Computed values

compound & symmetry & theory & result \\
\hline
RuIr & R$\bar{3}$m, No. 166 & SevenNet-l3i5 (machine-learned potential) & unit-cell volume (hexagonal axes) 85.49 Å³; number of atoms in the cell 6 \\
Y$_8$C$_5$ & C2/m, No. 12 & r2SCAN & unit-cell volume 543.7 Å³; number of formula units Z 2 \\
Nb2Mo2O11 & C2/m & r2SCAN & unit-cell volume (30 atoms) 402.3 Å³; volume per atom 13.41 Å³ \\
CsAgBiCl$_6$ & C2, No. 5 & r2SCAN+rVV10 & unit-cell volume (18 atoms) 624.5 Å³ \\
Mg2Ga2Sb2TeSe & Pm & r2SCAN+rVV10 & unit-cell volume 233.8 Å³; number of atoms in the cell 8 \\
Sn$_2$Sb$_2$Se$_5$ & P$\bar{3}$m1, No. 164 & optB86b-vdW & unit-cell volume (9 atoms) 244.0 Å³; volume per atom 27.11 Å³ \\
chalcopyrite-type ZnSnP$_2$ & - & PBEsol & unit-cell volume 356.8 Å³; number of formula units Z 4; volume per atom 22.30 Å³ \\
Ba$_2$ZrSnO$_6$ & P4/mmm, No. 123 & PBEsol & unit-cell volume (10 atoms) 143.3 Å³ \\
BaAl2Po4 & I422 & PET-MAD-S 1.6 (machine-learned potential) & unit-cell volume (Z = 2) 542.5 Å³ \\
LaRuSi$_3$ & I4mm, No. 107 & PBE & unit-cell volume 182.2 Å³; number of formula units Z 2; volume per atom 18.22 Å³ \\
Sc3Y2Ga2N7 & R3m & CHGNet 0.3.0+D3(BJ) (machine-learned potential) & unit-cell volume (hexagonal axes, 42 atoms) 489.5 Å³; volume per atom 11.66 Å³ \\
NaH & F$\bar{4}$3m, No. 216 & r2SCAN & unit-cell volume 140.1 Å³; number of atoms in the cell 8; volume per atom 17.51 Å³ \\
AuCuInGaTe$_4$ & I$\bar{4}$, No. 82 & r2SCAN & unit-cell volume 482.4 Å³; number of atoms in the cell 16 \\
TiNbAlC & P$\bar{3}$m1, No. 164 & PET-OMat-S (machine-learned potential) & unit-cell volume 115.4 Å³; number of formula units Z 2 \\
BaAg & Pnma, No. 62 & r2SCAN & unit-cell volume (8 atoms) 289.1 Å³ \\
Sc$_2$Si$_4$O$_{11}$ & P$\bar{1}$, No. 2 & r2SCAN+D3(BJ) & unit-cell volume 242.7 Å³; number of formula units Z 1 \\
elpasolite Cs$_2$NaScF$_6$ & - & LDA & unit-cell volume (40 atoms) 635.2 Å³; volume per atom 15.88 Å³ \\
Fe$_2$Co$_2$NiAl & P$\bar{3}$m1, No. 164 & r2SCAN & unit-cell volume (6 atoms) 69.42 Å³; volume per atom 11.57 Å³ \\
RuGa$_2$ & Fddd, No. 70 & MACE-MPA-0 (machine-learned potential) & unit-cell volume 346.1 Å³; number of formula units Z 8 \\
Ga$_{24}$WB$_7$N$_{32}$ & P1, No. 1 & r2SCAN & unit-cell volume 658.6 Å³; number of atoms in the cell 64 \\
In$_4$P$_2$AsSb & Pm, No. 6 & PET-OMat-S (machine-learned potential) & unit-cell volume 237.4 Å³; number of formula units Z 1; volume per atom 29.68 Å³ \\
NaLa(CO$_3$)$_2$ & Pmc2$_1$, No. 26 & PBE0 & unit-cell volume (Z = 2) 241.2 Å³ \\
CSi$_7$ & P$\bar{4}$m2, No. 115 & PBE & unit-cell volume (Z = 1) 140.9 Å³ \\
rutile WO2 & P42/mnm & PBE & unit-cell volume 67.43 Å³; number of atoms in the cell 6; volume per atom 11.24 Å³ \\